Computed values

FeUSe3 [Cmcm] was studied in DFT-r2SCAN, where its absolute value of the spin moment μS at the Fe site (SOC included) equals 3.36 μB and its absolute value of the spin moment μS at the U site (SOC included) equals 1.86 μB.

Pm-3n V3Sn(110) on I23 Bi12GeO20(110) was studied in r2SCAN+rVV10 (remark: this method failed a lab check: work of separation), where its ideal work of separation (W_sep) equals 3.86 J m-2.

Within DFT-r2SCAN, Zr2TaC2 [C2/c] is found to have a Fermi-level density of states of 0.32 per eV per atom.

La12Co6Cu [Im-3] was studied in DFT-r2SCAN, where its magnetic moment equals 0.04 μB/atom.

Within DFT-r2SCAN, YIr3P2 [C2/m] is found to have a real part of the dielectric function at 633 nm of 13 and an imaginary part of the dielectric function at 633 nm of 18.

Ni substituting for Pd (next to 6 Sn and 3 Y) in YPdSn [P31m] (1 in 9) was studied in BLYP (remark: doubtful: it includes the strain energy of another functional's geometry), where its ΔE_sub equals 0.80 eV.

Within r2SCAN+SOC, positive charge carriers (holes) in Ba3Bi2Te2S4 [R-3m] (remark: The undoped crystal's own electrons and holes change the coefficient by 10 μV/K or more up to 10¹⁸ per cm³ at 300 K, up to 10¹⁹ at 600 K and up to 10²⁰ at 900 K, and the second set's often at heavier doping and lower temperature too. Those values, of which some even have their sign reversed, hang on the gap, and on giving electrons and holes the same relaxation time. r2SCAN usually makes a gap too narrow. HSE06 gives these bands a gap of 0.33 eV) is found to have a S (900 K, doping 1e+18 cm⁻³) of -116 μV/K, a S (900 K, doping 1e+19 cm⁻³) of -8 μV/K, a S (900 K, doping 1e+20 cm⁻³) of 120 μV/K and a S (900 K, doping 1e+21 cm⁻³) of 34 μV/K.

Within DFT-HSE06, (NH4)2PtBr6 [Fm-3m] is found to have a calculated VBM–CBM gap of 1.95 eV.